Simulation summary

formula & symmetry & theory & remark & result \\
\hline
boron sillenite (Bi12BO20) & - & r2SCAN meta-GGA & - & cell volume V (Z = 2) 1012 Å³ \\
monoclinic BaFeS2 & C2/c & r²SCAN+rVV10 & - & cell volume V (Z = 4) 387.0 Å³; volume per atom 24.19 Å³ \\
triclinic Ba6Sr4V6O25 & P1 & r2SCAN meta-GGA & - & cell volume V 700.7 Å³; number of atoms in the cell 41 \\
cubic SrRuO3 & Pm-3m & SevenNet-l3i5 (machine-learned potential) & - & cell volume V (Z = 1) 63.27 Å³; volume per atom 12.65 Å³ \\
rhombohedral TlBiTe2 & R-3m & r²SCAN+rVV10 & - & cell volume V (hexagonal axes) 418.1 Å³; number of atoms in the cell 12; volume per atom 34.84 Å³ \\
orthorhombic Sc5ZrAu6 & Immm & r2SCAN meta-GGA & - & cell volume V 465.8 Å³; number of formula units Z 2; volume per atom 19.41 Å³ \\
monoclinic Zr4CrCo3As4 & Pm & DFT (PBEsol) & - & cell volume V (Z = 1) 179.8 Å³; volume per atom 14.98 Å³ \\
La4AsSe2S & Fmmm & DFT (PBEsol) & - & cell volume V 1720 Å³; number of atoms in the cell 64; volume per atom 26.88 Å³ \\
MnP-type NiSi & Pnma & GFN1-xTB (tight binding) & doubtful: it relaxed to a cell whose proportions differ from the given one's by over 8% & cell volume V 111.4 Å³; number of formula units Z 4 \\
Al3B2As4Sb & Cm & DFT (PBEsol) & - & cell volume V 398.0 Å³; number of atoms in the cell 20 \\
trigonal In6N3PAs2 & P31m & PET-MAD-S 1.6 (machine-learned potential) & - & cell volume V (12 atoms) 252.6 Å³ \\
orthorhombic Zr3SiAs & Cmcm & HSE06 hybrid DFT & - & cell volume V (Z = 4) 413.9 Å³; volume per atom 20.69 Å³ \\
triclinic CuAgGa2S2Se2 & P1 & MACE-MPA-0 (machine-learned potential) & - & cell volume V (Z = 1) 179.1 Å³ \\
Sr2AgO2Br & R-3m & r2SCAN meta-GGA & - & cell volume V (hexagonal axes) 417.2 Å³; number of atoms in the cell 18 \\
rhombohedral CdAl4As4Se & R3m & DFT-LDA & - & cell volume V (hexagonal axes, 30 atoms) 699.0 Å³; volume per atom 23.30 Å³ \\
orthorhombic Li5Co3O8 & F222 & r²SCAN+U & - & cell volume V (Z = 4) 503.0 Å³; volume per atom 7.860 Å³ \\
LaYGa2O6 & P4/mmm & DFT (PBE) & - & cell volume V 116.5 Å³; number of formula units Z 1 \\
hexagonal Ta4GeC2Sb & P-6m2 & r2SCAN meta-GGA & - & cell volume V (8 atoms) 119.6 Å³; volume per atom 14.95 Å³ \\
tetragonal LiZnCdGaSe4 & I-4 & DFT (PBEsol) & - & cell volume V 385.3 Å³; number of atoms in the cell 16 \\
Co4HfNbSi4 & Cmmm & DFT (PBEsol) & - & cell volume V (Z = 2) 254.5 Å³ \\
rhombohedral Li3Fe5O12 & R3 & r2SCAN meta-GGA & - & cell volume V (hexagonal axes, Z = 3) 546.6 Å³ \\
orthorhombic Ca5In2P6 & Pbam & r2SCAN meta-GGA & - & cell volume V 608.4 Å³; number of atoms in the cell 26 \\
monoclinic HfZrMo4O16 & Pm & r2SCAN meta-GGA & - & cell volume V 395.1 Å³; number of formula units Z 1 \\
tetragonal Ta2Co2AlSb & I-42d & r²SCAN+rVV10 & - & cell volume V 390.5 Å³; number of atoms in the cell 24 \\
monoclinic La2MgGeO6 & P21/c & r2SCAN meta-GGA & - & cell volume V 235.0 Å³; number of atoms in the cell 20 \\
monoclinic Ti2MnIr & Pm & r2SCAN meta-GGA & - & cell volume V 60.96 Å³; number of atoms in the cell 4 \\
tetragonal Sr4SbAsBr2 & I-4m2 & DFT (PBEsol) & - & cell volume V (16 atoms) 533.7 Å³ \\
tetragonal V2WRh & P4/mmm & vdW-DF-cx & - & cell volume V 55.41 Å³; number of atoms in the cell 4; volume per atom 13.85 Å³ \\
triclinic MgSiO3 & P-1 & r2SCAN meta-GGA & - & cell volume V 325.8 Å³; number of atoms in the cell 30 \\
tetragonal NaCu2VS4 & P-42m & r2SCAN meta-GGA & - & cell volume V 197.4 Å³; number of atoms in the cell 8 \\
Ag6ZnSn & Amm2 & r2SCAN meta-GGA & - & cell volume V 282.9 Å³; number of atoms in the cell 16; volume per atom 17.68 Å³ \\
tetragonal Rb2SnBr2Cl4 & I4/mmm & DFT (PBEsol) & - & cell volume V (Z = 2) 544.2 Å³ \\